Crystal & Symmetry & Theory & Constant-volume specific heat capacity at 298 K [kJ/(kg K)] \\
\hline
KHTeOF4 & P21 & r²SCAN & 0.600 \\
MnInB$_{2}$O$_{6}$ & P-1 & r2SCAN+U & 0.543 \\
gadolinite-(Y) (FeBe$_{2}$Y$_{2}$Si$_{2}$O$_{10}$) & - & r2SCAN+U & 0.591 \\
Ca6VN5 & P63/mcm & r²SCAN & 0.686 \\
scheelite-type potassium tetraoxotechnetate(VII) & I4$_{1}$/a & r²SCAN & 0.566 \\
titanium azide trichloride & P-1 & r2SCAN+rVV10 & 0.694 \\
AgFe$_{3}$S$_{2}$O$_{14}$H$_{6}$ & R-3m & r2SCAN+U & 0.684 \\
GaCdSbSe & R3m & r2SCAN+rVV10 & 0.249 \\